Calculated properties

Compound; Space group; System; Theory; Remark; Cleavage energy [J/m2]
BiSbTe3; R3m; sheet, 1 layer; PBE+D3(BJ); -; 0.46
AlCl3; C2/m, no. 12; two-dimensional structure, layer count 1; r2SCAN+D3(BJ); -; 0.19
MoSeTe; P-3m1, no. 164; two-dimensional structure, 4-layer-thick film; PET-MAD-S 1.6+D3(BJ) (machine-learned potential); -; 0.47
CdI2-type VTe2; -; two-dimensional structure, layer count 1; r2SCAN+D3(BJ); -; 0.43
BiSb5Te9; Cm; sheet, 2 layers; PBE+D3(BJ); -; 0.46
CaCdI4; P2/m, no. 10; two-dimensional structure, 4-layer-thick film; PET-MAD-S 1.6+D3(BJ) (machine-learned potential); -; 0.20
1T-HfS2; -; two-dimensional structure, layer count 1; DFT (LDA); -; 0.30
3R-MoSe2; R3m, no. 160; two-dimensional structure, 2-layer-thick film; SevenNet-l3i5+D3(BJ) (machine-learned potential); -; 0.55
Sn4S5Se3; Pm, no. 6; two-dimensional structure, 2-layer-thick film; PBE+D3(BJ); -; 0.36
Sb2Se3; Pnma; sheet, 2 layers; PET-OMAD-S+D3(BJ) (machine-learned potential); -; 0.85
Li3AlGa2S6; C2, no. 5; two-dimensional structure, 2-layer-thick film; DFT (LDA); doubtful: it includes the strain energy of another functional's geometry; 0.30
In2GaS4; P3m1, no. 156; two-dimensional structure, 2-layer-thick film; PBE+D3(BJ); -; 0.31
GeSb2SeTe3; R3m; sheet, 1 layer; DFT (LDA); -; 0.39
NbNBr; P3m1, no. 156; two-dimensional structure, 2-layer-thick film; PBE+D3(BJ); -; 0.53
In2SeS; R3m, no. 160; two-dimensional structure, layer count 1; PBE+D3(BJ); -; 0.30
CuSnO2; P4mm, no. 99; two-dimensional structure, 2-layer-thick film; PBE+D3(BJ); doubtful; 0.43